DFT results

When Au1 F6 Si1 (P-1, No. 2) (at a temperature of 300 K) is calculated with r2SCAN+rVV10, the frequency ω at which the normalized cumulative κ_L reaches 50% is 42 cm^-1.
When Al4 Ni1 Ru3 (Pmmm, No. 47) is calculated with DFT (r2SCAN), the C11 is 342 GPa, the C12 is 145 GPa, the C13 is 135 GPa, the C22 is 370 GPa, the C23 is 119 GPa and the C33 is 366 GPa.
When alpha-Ca3Al2N4(010) surface (terminated by N over CaAl, from the bulk band edges) is calculated with DFT (r2SCAN), the surface EA is 0.57 eV.
When conduction-band electrons in As1 O5 P1 (P212121, No. 19) is calculated with HSE06 with spin–orbit coupling, the peak relaxation-time-normalized power factor at 300 K is 2.9 ×10¹⁰ W/(m K² s), the peak relaxation-time-normalized power factor at 600 K is 8.0 ×10¹⁰ W/(m K² s) and the peak relaxation-time-normalized power factor at 900 K is 14 ×10¹⁰ W/(m K² s).
When Bi2 Pd3 Sb2 (C2/m, No. 12) is calculated with DFT (r2SCAN), the real relative permittivity (n² − k²) at 633 nm is -12 and the optical dielectric constant (imaginary part, 633 nm) is 20.
We ran DFT (LDA) on Hg1 O5 Zn4 (I4/m, No. 87) and found that its lowest optical-branch frequency at the BZ center (negative for an imaginary mode) is 67.65 cm^-1.
When Fe1 O6 Sr1 Te2 (C2/c, No. 15) is calculated with r2SCAN+U, the Θ_CW is -25 K.
When B2 ScPt (Pm-3m, No. 221) is calculated with DFT (r2SCAN), the ω_max is 295 cm^-1, the mean vibrational frequency is 128 cm^-1, the Debye temperature from the first moment of the phonon density of states is 246 K, the largest gap in the vibrational density of states (VDOS) is 55 cm^-1, the zero-point energy correction is 23.9 meV/atom and the specific heat c_v at 298 K is 0.199 kJ/(kg K). Experimentally, it has a Debye temperature of 227 K (CsCl type, calorimetric, extrapolated to 0 K).
When the tetragonal ZnSiAs2(110)/B3 BeTe(110) interface is calculated with hybrid DFT (HSE06) (remark: not checked against measurements), the band offset VBM(ZnSiAs2) − VBM(BeTe) is 0.08 eV and the band offset CBM(ZnSiAs2) − CBM(BeTe) is -0.60 eV.
When Cu3Ag17 (P1) is calculated with DFT (r2SCAN), the g(E_F) is 0.25 per eV per atom.
When C21H23NO5S (P1) is calculated with r2SCAN+rVV10 shifted to the HSE06 gap, the static index of refraction (electronic only) is 1.71, the optical dielectric constant is 2.93, the real refractive index (589 nm) is 1.75, the long-wavelength refractive-index anisotropy is 0.106, the Δn at 589 nm is 0.126 and the Abbe number is 25.
We ran hybrid DFT (HSE06) on the (10-11) surface of MgPdF6 (R-3) (ending in half a plane of Mg over F, from the bulk band edges) and found that its surface ionisation energy is 11.48 eV.